DFT results

- perovskite VGdO3: r²SCAN+U E_f(V_O) at the surface 5.58 eV